DFT results

- chalcopyrite AlCuSe<sub>2</sub>: HISS computed E<sub>g</sub> (HISS) 2.83 eV, computed smallest vertical gap relative to the band gap E<sub>g</sub>, both from HISS 0.00 eV; vs experiment: band gap 2.72 eV (298 K, direct)
- YP [Fm-3m]: PBEsol density 4.526 g/cc, mean NN distance 2.802 Å, lattice parameter a 5.603 Å, mean distance between the yttrium site and the 6 closest atoms 2.802 Å; vs experiment: density 4.32 g/cm³ (X-ray), a = 5.661 Å (NaCl type)
- In<sub>2</sub>Mg [I4/mmm], wavelength: 633, thickness: 10: PBEsol, for the best-conducting or the mean polarisation energy of the lowest-lying plasmon mode for the most conducting or the mean polarization 10.99 eV
- TiO<sub>3</sub>H<sub>2</sub> [Ima2]: r2SCAN+rVV10, at 0 K, by one route spontaneous polarization 53.2 μC/cm²